PET-OMat-S (machine-learned potential) run on Pb₂Cd₄SSe₅ [P3m1] finished: unit cell volume = 386.8 Å³, number of atoms in the cell = 12
LAK run on Sn₂Ge₃C₃ [P3m1] finished: unit cell volume (Z = 1) = 142.0 Å³
r²SCAN run on Ti₂Ru₃BiAs [Cm] finished: unit cell volume (14 atoms) = 231.3 Å³
r²SCAN+U+rVV10 run on WNCl2 [Imm2] finished: volume of the unit cell (8 atoms) = 161.2 Å³
r²SCAN run on LiMg₂HgF₈ [Cmmm] finished: volume of the conventional unit cell (Z = 2) = 291.8 Å³
r²SCAN+U run on ThPuBr6 [R-3] finished: cell volume (hexagonal axes, Z = 3) = 899.5 Å³
r²SCAN run on Na₂PdH₄ [I4/mmm] finished: cell volume V (14 atoms) = 180.1 Å³, volume per atom = 12.86 Å³
r²SCAN+rVV10 run on Zn2Al4Cr3Te12 [C2/m] finished: volume of the conventional unit cell (42 atoms) = 1234 Å³, volume per atom = 29.37 Å³